DFT results

C4H4Br2 (P-1), on the lattice of C4H4I2 by evGW0@r2SCAN => theoretical bandgap 6.0 eV
C12H10BiBr3N2 (P-1) by hybrid DFT (HSE06) => theoretical bandgap 3.0 eV
K4SiSe4 (P42/nmc) by hybrid DFT (HSE06) => theoretical bandgap 3.2 eV
polar orthorhombic ZrO2 by vdW-DF3-opt2 => theoretical bandgap 3.8 eV [observed: ZrO2 (phase not stated): band gap = 5.8 eV]
Cs2TeO2F4 (C2/m) by hybrid DFT (HSE06) => theoretical bandgap 5.2 eV
SnKCsF4 (I4mm) by hybrid DFT (HSE06) => theoretical bandgap 4.7 eV
AlGeP (P3m1) by GW (G0W0 from r2SCAN) => theoretical bandgap 1.5 eV
Zn2SeS (P-42c) by hybrid DFT (HSE06) => theoretical bandgap 2.9 eV